Simulation summary

crystal  symmetry  system  functional  remark  result  experiment
wurtzstannite Cu2ZnSnS4  -  temperature: 600, bands: hse06, carriers: holes, doping: 19  AMSET without the carriers' screening of phonons (r2SCAN's bands fitted to HSE06's, with spin-orbit coupling)  -  AMSET-calculated hole mobility μ_h at 600 K 18 cm²/Vs; hole drift mobility along the second-best axis at T = 600 K from AMSET 13 cm²/Vs; fraction of hole scattering due to polar phonons in the pure crystal at 600 K 93 %; Fröhlich scattering rate for holes in the pristine material at 600 K 84.2 per ps; μ_h (p = 10¹⁹ cm⁻³, 600 K, AMSET) 14 cm²/Vs; electrical conductivity σ computed with AMSET for 10¹⁹ cm⁻³ hole doping at 600 K 22 S/cm  -
hexagonal Fe2(SeO3)3  P63/m, no. 176  -  r2SCAN+U  -  heat of formation -1.18 eV per atom  Fe2(SeO3)3 (phase not stated): formation enthalpy = -1706.2 kJ/mol (298 K)
monoclinic NaTlAc2Te4  P2/m, no. 10  at 300 K  r2SCAN+rVV10  -  lattice thermal conductivity κ_L 0.94 W m⁻¹ K⁻¹; lattice contribution to thermal conductivity in the isotopically pure limit 0.95 W m⁻¹ K⁻¹; lattice thermal conductivity at a grain size of 100 nm 0.75 W m⁻¹ K⁻¹; thermal diffusivity α (lattice only) 0.88 mm²/s; constant-volume volumetric heat capacity ρc_v 1.07 MJ/(m³ K); heat-capacity-weighted anharmonic phonon linewidth as a percentage of frequency 4.4  -
Ba4RuSi  P4/nmm  -  r²SCAN  -  magnetic moment per atom 0.00 μB per atom  -
1T-TaSe2  P-3m1  -2% uniaxial strain along [1-100]  r2SCAN+D3(BJ)  -  lowest ω_opt(Γ) (< 0 if imaginary) 151.7 cm-1  -
orthorhombic Mg2Pt3Al  Cmmm, no. 65  -  r²SCAN  -  color coordinate L* 80; CIELAB a* 3; color parameter b* 1; CIELAB chroma 3  -
cubic Cu3AuIn8  Pm-3m, no. 221  -  GGA-PBEsol  -  aggregate shear-wave velocity V_S 1.761 km/s; Debye temperature Θ_D from the average sound velocity 212.7 K  -
monoclinic Co5Rh  C2/m, no. 12  -  r²SCAN  -  magnetic moment per atom 1.79 μB per atom  -
YBCO (Ba2YCu3O7)  -  -  r²SCAN  -  Δa/a_0 in percent at a ΔV/V_0 of 1% 0.23; relative change in lattice constant b (%) for a volume expansion of 1% 0.20; percentage lattice strain Δc/c at 1% volume dilatation 0.56  -
orthorhombic LaTaON2  Pmc21, no. 26  -  r²SCAN  -  maximum phonon wavenumber 952 cm-1; highest LO phonon frequency at Γ 952 cm-1; mean phonon frequency 327 cm-1; θ_D (from mean phonon frequency) 627 K; maximum phonon gap width Δω_max 0 cm-1; zero-point energy (ZPE) 60.8 meV per atom  -
tetragonal Sr5Pd2Au  I4/mcm, no. 140  -  r²SCAN  -  number of electrons outside the atoms per formula unit 0.10  -
orthorhombic VAlGe  Fdd2, no. 43  -  r²SCAN  -  n(V 3d) per atom summed over filled states 4.1; vanadium 3d band centre (filled states only, Fermi level at zero) -1.49 eV; n(Al 3p) per atom summed over filled states 2.1; aluminum 3p band centre (filled states only, Fermi level at zero) -4.13 eV; n(Ge 4s) per atom summed over filled states 1.3; germanium 4s band centre (filled states only, Fermi level at zero) -8.66 eV  -
rhombohedral RbKV2Cl8  R-3, no. 148  -  r2SCAN+U+rVV10  -  magnetization 0.13 T  -
monoclinic TlTi2Cl6  C2/m, no. 12  -  r2SCAN+U+rVV10  -  V_zz at the Tl nucleus -9.39 ×10²¹ V/m²; Tl-site field-gradient asymmetry parameter 0.19; V_zz at the Ti nucleus 5.30 ×10²¹ V/m²; Ti-site field-gradient asymmetry parameter 0.75; absolute value of the nuclear quadrupole coupling constant of titanium 31.6 MHz; highest ν_NQR(Ti) 6.37 MHz  -
monoclinic ZnGaGeN3  P21, no. 4  (10-3) surface plane  r²SCAN  may be polar  surface energy γ 1.80 J m⁻²  -
rhombohedral Y2Al2C3  R-3m, no. 166  -  r²SCAN  the magnetic order is undecided  site magnetic moment (max.) 0.18 μ_B; magnetization 0.03 T; abs((N_↑ − N_↓)/(N_↑ + N_↓)) at E_F 30 %  -